Simulation summary

Within r2SCAN, Mg2ZnSeS2 [Cmc21] is found to have an electron Frohlich coupling of 0.739, an electron polaron binding of 33 meV, an electron polaron mass of 0.27 m_e, a hole Frohlich coupling of 1.85, a hole polaron binding of 85 meV and a hole polaron mass of 2.2 m_e.
C₆H₈BKN₄ [Cmc2₁] was studied in r2SCAN+rVV10 and r2SCAN, where its electron Frohlich coupling equals 2.97, its electron polaron binding equals 98 meV, its electron polaron mass equals 4.0 m_e and its mean longitudinal polar phonon equals 31 meV.
GaZrSbO₆ [P4₂nm] was studied in r2SCAN, where its electron Frohlich coupling equals 1.60, its electron polaron binding equals 124 meV, its electron polaron mass equals 0.59 m_e, its hole Frohlich coupling equals 3.23, its hole polaron binding equals 256 meV and its hole polaron mass equals 3.5 m_e.
Within r2SCAN, calcium pyrophosphate [C2/m] is found to have an electron Frohlich coupling of 2.65, an electron polaron binding of 184 meV, an electron polaron mass of 0.92 m_e, a hole Frohlich coupling of 6.24 and a mean longitudinal polar phonon of 67 meV.
ordered CdSe₀.₂₅S₀.₇₅ [Pmn2₁] was studied in r2SCAN+rVV10 and r2SCAN, where its electron Frohlich coupling equals 0.500, its electron polaron binding equals 17 meV, its electron polaron mass equals 0.15 m_e, its hole Frohlich coupling equals 1.26, its hole polaron binding equals 43 meV and its hole polaron mass equals 1.3 m_e.
Within r2SCAN, ZnSiAsP [I2₁2₁2₁] is found to have an electron Frohlich coupling of 0.156, an electron polaron binding of 6.8 meV, an electron polaron mass of 0.37 m_e, a hole Frohlich coupling of 0.157, a hole polaron binding of 6.8 meV and a mean longitudinal polar phonon of 44 meV.
AgCuAl2O4 [P-6m2] was studied in r2SCAN, where its electron Frohlich coupling equals 1.17, its electron polaron binding equals 84 meV, its electron polaron mass equals 1.1 m_e, its hole Frohlich coupling equals 3.15 and its mean longitudinal polar phonon equals 72 meV.
Within r2SCAN, Mg₃Ta₂O₈ [Cmce] is found to have an electron Frohlich coupling of 1.67, an electron polaron binding of 135 meV, an electron polaron mass of 0.69 m_e and a mean longitudinal polar phonon of 79 meV.
Within r2SCAN, cubic yttrium oxide [Ia3̄] is found to have an electron Frohlich coupling of 1.93, an electron polaron binding of 145 meV, an electron polaron mass of 0.81 m_e, a hole Frohlich coupling of 5.88 and a mean longitudinal polar phonon of 73 meV.
Within r2SCAN, matlockite-type barium fluorochloride is found to have an electron Frohlich coupling of 3.68, an electron polaron binding of 125 meV, an electron polaron mass of 1.3 m_e, a hole Frohlich coupling of 7.51 and a mean longitudinal polar phonon of 32 meV.
Within r2SCAN, M'-lutetium tantalate is found to have an electron Frohlich coupling of 3.74, an electron polaron binding of 263 meV, an electron polaron mass of 5.3 m_e, a hole Frohlich coupling of 4.00, a hole polaron binding of 282 meV and a hole polaron mass of 6.9 m_e.
Within r2SCAN, Ba₄Zn₃F₁₄ [P6̄2m] is found to have an electron Frohlich coupling of 4.81, an electron polaron binding of 196 meV, an electron polaron mass of 2.1 m_e, a hole Frohlich coupling of 41.9 and a mean longitudinal polar phonon of 38 meV.
Ca2MgAs2 [Cmc21] was studied in r2SCAN+rVV10 and r2SCAN, where its electron Frohlich coupling equals 0.887, its electron polaron binding equals 27 meV, its electron polaron mass equals 0.44 m_e, its hole Frohlich coupling equals 1.21 and its hole polaron binding equals 38 meV.
Within r2SCAN, MgGa₂TiO₆ [R3] is found to have an electron Frohlich coupling of 4.89, an electron polaron binding of 436 meV, a hole Frohlich coupling of 4.04, a hole polaron binding of 356 meV and a mean longitudinal polar phonon of 83 meV.
Within r2SCAN, ZnRh₂Se₄ [Fd3̄m] is found to have an electron Frohlich coupling of 0.069, an electron polaron binding of 1.3 meV, an electron polaron mass of 0.30 m_e, a hole Frohlich coupling of 0.157, a hole polaron binding of 3.1 meV and a hole polaron mass of 1.3 m_e.
Within r2SCAN+rVV10 and r2SCAN, Ag2In2TeS3 [C2] is found to have an electron Frohlich coupling of 0.297, an electron polaron binding of 8.6 meV, an electron polaron mass of 0.12 m_e, a hole Frohlich coupling of 0.607, a hole polaron binding of 18 meV and a mean longitudinal polar phonon of 29 meV.